First-principles data

| compound | symmetry | functional | mean Bader basin volume (Ba) [Å³] | mean Bader basin volume (Sc) [Å³] | mean Bader basin volume (Te) [Å³] |
|---|---|---|---|---|---|
| BaSc$_{2}$Te$_{4}$ | Pnma, orthorhombic | r2SCAN+rVV10 | 27.6 | 12.0 | 42.8 |